When Al2As3Ga in Imm2, orthorhombic is calculated with GFN1-xTB (tight binding), the unit cell volume is 269.1 Å³, the number of formula units Z is 2 and the volume per atom is 22.42 Å³.
We ran PET-OMAD-S (machine-learned potential) on PtRh in R-3m, rhombohedral and found that its unit cell volume (hexagonal axes, 6 atoms) is 85.18 Å³.
When L12 trinickel silicide is calculated with GGA-PBE, the unit cell volume is 43.11 Å³ and the number of atoms in the cell is 4.
We ran GGA-PBEsol on cuprous oxide (Cu2O) in Pn-3m, cubic and found that its volume of the unit cell (6 atoms) is 75.43 Å³ and its volume per atom is 12.57 Å³.
When NiSnY in Pnma, orthorhombic is calculated with r2SCAN meta-GGA, the conventional cell volume (12 atoms) is 243.4 Å³.
When CoSc2Zr in Cmcm, orthorhombic is calculated with r2SCAN meta-GGA, the conventional cell volume (16 atoms) is 322.1 Å³.
When SrAuAl2Ge in I4mm is calculated with r2SCAN meta-GGA, the volume of the conventional unit cell (10 atoms) is 209.2 Å³.
We ran r2SCAN+U on BaCo2O5Y in P4mm, tetragonal and found that its unit cell volume is 228.4 Å³ and its number of atoms in the cell is 18.
We ran GGA-PBEsol on Ba4PdPt in C2/m, monoclinic and found that its unit cell volume (12 atoms) is 514.2 Å³.
When SSe3Sn2 in Pm, monoclinic is calculated with r2SCAN+D3(BJ), the cell volume is 153.0 Å³ and the number of atoms in the cell is 6.
We ran DFT-LDA on indium bismuthide (InBi) in P4/nmm, tetragonal and found that its unit-cell volume (4 atoms) is 116.3 Å³.
We ran GGA-PBEsol on AlCo2Mn in Fm-3m, cubic and found that its unit cell volume (Z = 4) is 177.9 Å³ and its volume per atom is 11.12 Å³.